compound & space group & system & theory & remark & result \\
\hline
YCmCl$_6$ & C2, #5 & - & r2SCAN+rVV10 & - & calculated electronic band gap 3.9 eV \\
LiCaP & P6$_3$/mmc, #194 & - & rev-vdW-DF2 & - & cell volume per atom 19 Å3/atom \\
AlLi$_5$Cs$_6$As$_2$Te$_2$S$_2$ & Pccm, #49 & - & r2SCAN+rVV10 & - & net spin moment 0.0 μB/atom \\
bixbyite In$_2$O$_3$ & Ia-3, #206 & In vacancy neighboring a Mg atom occupying an In lattice site & DFT-HSE06 & Mg_In–v_In(-4) may not be converged & pair binding energy (positive means attraction) for Mg$_{\mathrm{In}}^{-1}$ + V$_{\mathrm{In}}^{-3}$ ⇌ (Mg$_{\mathrm{In}}$–V$_{\mathrm{In}}$)$^{-4}$ -1.04 eV \\
a-Si–La–Sc–Ta–O (12.9 at.% Si, 11.5 at.% La, 7.9 at.% Sc, 3.6 at.% Ta and 64 at.% O) & - & - & DFT-r2SCAN & a learned potential made the glass & per-atom formation energy -3.382 eV/atom \\
Cs2CuAuCl6 & I4/mmm & - & r2SCAN with spin–orbit coupling & - & energy separation of the spin-split valence bands 0.00 meV; valence-band spin-splitting strength α$_v$ 0.00 eV Å; spin-orbit-induced spin splitting in the conduction band 0.00 meV; conduction band spin splitting parameter α$_c$ 0.00 eV Å \\
Zr$_3$Hf$_2$Ge$_5$ & Pnma, #62 & - & DFT-r2SCAN & - & density 8.90 g/cm^3; E$_{hull}$ (compound itself excluded from the hull) 12 meV per atom; cohesive energy (E$_{coh}$) 5.72 eV/atom; DOS at the Fermi level 0.16 per eV per atom \\
FeLiP$_3$O$_9$ & P2$_1$2$_1$2$_1$, #19 & - & r2SCAN+U & - & Fe 3d orbital occupancy per atom 6.1; occupied Fe 3d band center relative to the valence band maximum -3.26 eV; P 3p orbital occupancy per atom 1.0; occupied P 3p band center relative to the valence band maximum -7.49 eV; O 2p orbital occupancy per atom 4.9; occupied O 2p band center relative to the valence band maximum -5.13 eV \\
Y4CBi2 & I4/mmm & - & r2SCAN+rVV10 & - & saturation magnetization 0.054 T; spin polarization at E$_F$ 27 % \\
AlCoAg14 & Cmmm & - & DFT-PBEsol & - & net spin moment 0.1 μB/atom \\
SnCa$_3$F$_2$ & Cmcm, #63 & biaxial ε$_∥$ = -0.8%, (001) plane & DFT-PBEsol & - & min. optical phonon freq. at Γ (imag. as negative) 44.52 1/cm \\
MgTe$_3$O$_8$ & C2/c, #15 & - & DFT-HSE06 & - & calculated min. direct gap 3.89 eV; calculated E$_{gap}$ with SO coupling 3.78 eV; density 5.91 g/cm^3; E$_{hull}$ (compound itself excluded from the hull) 66 meV per atom \\
Ir2S3 & Pbcn & - & DFT-r2SCAN & - & electron density-of-states effective mass 2.2 m_0; N$_C$ (300 K) 8.2e+19 cm⁻³; energy separation between the two lowest conduction bands 0.00 eV; hole effective mass 1.0 m_0; hole DOS mass m$_{dh}$ 1.2 m_0; effective density of states in the valence band at 300 K 3.4e+19 cm⁻³ \\
Ga$_3$CuP$_2$Te$_2$ & P-4m2, #115 & - & WC & - & arithmetic mean of the Voigt and Reuss shear moduli 30.69 GPa; Hill-averaged Young's modulus 79.93 GPa; C11 118.3 GPa; C12 30.09 GPa; C13 52.18 GPa \\
SrPdSn & C2/m & - & DFT-r2SCAN & - & bulk resistivity times mean free path along the axis where the product is largest 40.5 ×10⁻¹⁶ Ω m² \\
Al$_{15}$Ga$_3$Cu$_2$La$_5$ & I4mm, #107 & - & DFT-r2SCAN & - & cell volume per atom 20 Å3/atom \\
MoTlNaCl$_6$ & P-31c, #163 & - & r2SCAN+U+rVV10 & - & energy separation to the next valence band of the same spin 0.14 eV \\
V5GeB2 & I4/mcm & - & DFT-r2SCAN & - & unscreened intraband plasma energy 2.93 eV; smallest principal Drude plasma energy ħω_p 2.85 eV; ħω of the lowest plasmon 21.61 eV; solar energy absorption of an opaque layer 44 %; luminous transmittance of a 10 nm thick film 23 %; hyperbolic spectral bandwidth Δ(ħω) 0.00 eV \\
Na(ClO2)F2 & Cmcm & - & DFT-r2SCAN & - & valence-band separation E$_{v1}$ − E$_{v2}$ 0.00 eV \\
C18H30Cl2O2P2PtS2 & P-1 & - & DFT-r2SCAN & - & r2SCAN gap without SOC 3.02 eV \\
SrFe2As2 & I4/mmm & (103) surface, ending in Fe over As & DFT-r2SCAN & - & change in distance of the outermost Fe atoms from the slab midplane on relaxation -0.32 Å \\
PaK$_2$Si$_3$O$_9$ & P6$_3$/m, #176 & - & DFT-r2SCAN & - & net spin moment 0.0 μB/atom \\
RuAl$_2$(111)/zinc telluride (110) stack & - & - & r2SCAN+rVV10 & - & work of separation 1.08 J/m2; d$_{min}$ (film–substrate) 2.49 Å; interface dipole -0.689 eV \\
Mo$_2$CaSi$_2$C & P4/mmm, #123 & - & DFT-r2SCAN & - & Drude plasma energy ħΩ_p 3.65 eV; root mean square (RMS) electron velocity on the Fermi surface 4.39 ×10⁵ m/s; ρ·λ 17.4 ×10⁻¹⁶ Ω m²; smallest principal plasma frequency 2.63 eV; largest principal plasma frequency 4.06 eV; electrical resistivity times electron mean free path (ρ·λ) for transport along the best axis 13.8 ×10⁻¹⁶ Ω m² \\